Sn5TeSe5 (space group C2/m); r²SCAN+rVV10; cell volume per atom: 28.1 Å³ per atom
Y8Te3Se3S (space group R-3m); r²SCAN+rVV10; total DOS at the Fermi energy calculated with SOC: 0.33 per eV per atom
α-quartz SiO₂, Cr diffusing interstitially, net charge 0, unpaired electrons: 4; hybrid DFT (HSE06) (remark: r2SCAN's value in the smaller cell, where this and the later corrections are taken, differs from the larger cell's by 0.24 eV; this method missed its lab check); migration energy along the [0 0 1] direction: 1.00 eV
Al1 F6 Fe1 (space group P-31c, no. 163); r²SCAN+SOC; magneto-crystalline anisotropy energy density K_MCA: -0.16 MJ/m³; E_MCA: -0.089 meV per magnetic atom
La2AgAl7 (space group P-4m2); DFT (r2SCAN); Al 3p electron count per atom (filled states): 2.2; centroid of the occupied Al 3p PDOS (EF = 0): -3.32 eV
As2 Ge1 Te3 Y6 (space group C2/m, no. 12); r²SCAN+rVV10; optical dielectric constant (real part, 633 nm): 7.7; Im(ε) at 633 nm: 7.8
Ba1 Bi1 O6 Pd1 (space group P312, no. 149); WC; calculated Eg: 0.00 eV
Mo2 P1 Sb1 (space group Pmn2₁, no. 31); hybrid DFT (HSE06); calculated Eg: 0.00 eV
Ag3 Sn1 (space group I4/mmm, no. 139); PBEsol+SOC; EPC constant λ: 0.37; partial λ of the lowest three phonon branches relative to λ_tot: 40 %; critical temperature for superconductivity: 0.00 K; superconducting critical temperature Tc (anisotropic calculation): 0.10 K; phonon-enhanced Sommerfeld coefficient: 4.2 mJ/(K² mol of formula units); Fermi-level density of states g(EF) summed over spin: 0.33 per eV per atom; vs measured: Ag3 Sn1 (Pmmn): superconducting temperature = 1.36 K
La1 Li3 Np2 S6 (space group C2/m, no. 12); DFT (r2SCAN); energy separation to the next valence band of the same spin: 0.00 eV
B1 Ta1 W1 (space group Cmcm, no. 63); DFT (r2SCAN); ρλ along the worst axis: 16.8 ×10⁻¹⁶ Ω m²
La2 Mg3 Pd2 (space group C2/m, no. 12); DFT (r2SCAN); principal component of the electric field gradient at the lanthanum site: 4.05 ×10²¹ V/m²; asymmetry parameter of the electric field gradient at La: 0.99; modulus of the lanthanum nuclear quadrupole coupling e²Qq/h: 20.2 MHz; highest nuclear quadrupole resonance frequency of lanthanum: 3.87 MHz; principal component of the electric field gradient at the palladium site: 10.2 ×10²¹ V/m²; asymmetry parameter of the electric field gradient at Pd: 0.69
Ti6ON5 (space group C2/m); DFT (r2SCAN); mean net atomic charge of Ti from Bader analysis: 1.79 e; mean net atomic charge of O from Bader analysis: -1.47 e; mean net atomic charge of N from Bader analysis: -1.86 e
MgCu2-type HfMo₂; DFT (LDA); lattice parameter along the a axis: 7.442 Å; vs measured: a = 7.562 Å (MgCu2 type)
Pt12 Ti1 Zn3 (space group P4/mmm, no. 123); DFT (r2SCAN); optical dielectric constant (real part, 633 nm): -6.3; Im(ε) at 633 nm: 39
Cd1 Hg1 S4 Zn2 (space group I-4, no. 82); DFT (LDA); alloy formation enthalpy from the I-42d parent compounds HgZnS₂ and CdZnS₂: -0.117 meV/atom